Ca2Cu3 [P-3m1] by PBEsol -> cell volume V (Z = 1) 115.2 Å³
Li$_5$GaGe$_2$O$_8$ [#4] by r2SCAN -> cell volume V (32 atoms) 345.3 Å³
ZrAsTe [#71] by r2SCAN+rVV10 -> cell volume V 285.0 Å³, number of formula units Z 4
VTaC$_2$ [#123] by optB86b-vdW -> cell volume V 40.79 Å³, number of formula units Z 1, volume per atom 10.20 Å³
Ge$_7$Si$_9$ [#1] by r2SCAN -> cell volume V 678.4 Å³, number of formula units Z 2, volume per atom 21.20 Å³
AuSi [#194] by optB88-vdW -> cell volume V (Z = 2) 74.51 Å³, volume per atom 18.63 Å³
Ag$_5$Y [#123] by r2SCAN -> cell volume V (6 atoms) 116.8 Å³
Sr4Bi2O [I4mm] by r2SCAN0 -> cell volume V 440.3 Å³, number of formula units Z 2
Mg$_6$Ga$_2$Sn [#189] by r2SCAN -> cell volume V (Z = 1) 194.9 Å³, volume per atom 21.66 Å³
Hg3ZnCdSeTe4 [Cm] by Stillinger-Weber (force field) -> cell volume V 627.9 Å³, number of formula units Z 2
Ge$_2$TaO$_6$ [#14] by r2SCAN -> cell volume V 365.0 Å³, number of atoms in the cell 36
AgReS4 [Fd-3m] by PBE -> cell volume V 1279 Å³, number of formula units Z 8
VNi$_2$Si$_2$ [#139] by HSE12s (remark: doubtful) -> cell volume V (Z = 2) 125.3 Å³
HfZr$_3$Au$_8$ [#71] by r2SCAN -> cell volume V (24 atoms) 447.5 Å³
Li$_3$YAs$_2$ [#164] by r2SCAN -> cell volume V (6 atoms) 104.7 Å³
Cu$_3$ZrO$_5$ [#4] by r2SCAN -> cell volume V (Z = 8) 780.5 Å³